Simulation summary

| compound | space group | system | theory | remark | result |
|---|---|---|---|---|---|
| monoclinic Ag6O20Te4W3 | C2/c | Mn substituting for Te, site 8f at 0.08 0.36 0.04 | r2SCAN with HSE06 band edges | - | E_CBM - E(+3/+2) 3.65 eV; E(+2/+1) - E_VBM 0.69 eV; E_CBM - E(+2/+1) 3.19 eV; E(+1/0) - E_VBM 0.74 eV; E_CBM - E(+1/0) 3.14 eV; E(0/-1) - E_VBM 1.74 eV |
| β-bismuth niobate | - | vacancy on the Nb sublattice, site 2i at 0.26 0.67 0.18 | HSE06 hybrid DFT | further charges may be stable | E_CBM - E(0/-1) 3.26 eV; E(-1/-5) - E_VBM 1.48 eV; E_CBM - E(-1/-5) 2.36 eV |